Computed values

Q: What does DFT (r2SCAN) give for La5Ru2Sn in I4/mcm?
A: The avg. Bader vol. (La) is 26.2 Å³, the avg. Bader vol. (Ru) is 28.5 Å³ and the avg. Bader vol. (Sn) is 43.2 Å³.